Computed values

1T-SiTe<sub>2</sub> by HSE06 → theoretical band gap with spin-orbit coupling 0.00 eV